Computed values

| crystal | space group | system | theory | result |
|---|---|---|---|---|
| Nb3 Ti6 Zn1 | P2_1/m | - | r2SCAN | N(EF) 0.93 per eV per atom |
| C4 Hf4 Nb1 | I4/m | - | r2SCAN | magnitude of e²qQ/h at the Nb site 158 MHz; Nb NQR frequency ν_NQR (highest line) 26.4 MHz; Vzz(C) -0.93 ×10²¹ V/m²; quadrupole asymmetry parameter for carbon 0.17 |
| B1 O3 S3 Y3 | P-1 | at 300 kelvin | r2SCAN | κL along a in a single 100 nm grain 2.8 W m⁻¹ K⁻¹; grain-interior phonon thermal conductivity parallel to b at 100 nm grain size 1.9 W m⁻¹ K⁻¹; c-axis κph within one 100 nm crystallite 2.2 W m⁻¹ K⁻¹ |
| Cu1 Ga2 Li1 Se4 | I-42m | +1% strain along [100], no Poisson relaxation | PBEsol | lowest zone-centre optic mode frequency (negative when imaginary) 66.90 cm^-1 |
| Ba1 O6 Po1 Te1 | P312 | - | r2SCAN | m*_DOS (electrons) 1.6 m_e; effective density of states at the conduction band edge at room temperature 5.1e+19 cm⁻³; ΔE to next CB 0.63 eV; effective mass of a hole (m*h) 4.8 m_e; density of states effective mass of holes 5.9 m_e; effective density of states at the valence band edge at room temperature 3.6e+20 cm⁻³ |
| Ba2 Mn1 S6 Zr1 | P2_1/c | - | r2SCAN | normalized first moment of the occupied S 3p projected density of states about EF -2.16 eV |
| As12 Fe4 Pr1 | Im-3 | - | r2SCAN | unscreened plasma frequency 1.30 eV; rms band velocity at the Fermi level 1.89 ×10⁵ m/s; electrical resistivity times electron MFP 65.7 ×10⁻¹⁶ Ω m²; degree of transport spin polarisation -55 % |
| Ca1 Sc1 Y2 | R3m | - | r2SCAN | spectral reflectance R(λ) at 450 nm 54 %; spectral reflectance R(λ) at 550 nm 56 %; spectral reflectance R(λ) at 633 nm 57 %; spectral reflectance R(λ) at 650 nm 57 % |